Calculated properties

* cubic Ca₃FeScSi₃O₁₂ (Ia-3): r2SCAN+U unit cell volume 1797 Å³, number of formula units Z 8, volume per atom 11.23 Å³
* rhombohedral HgI₂ (R-3m): HSE06+D3(BJ) cell volume V (hexagonal axes, Z = 6) 616.7 Å³, volume per atom 34.26 Å³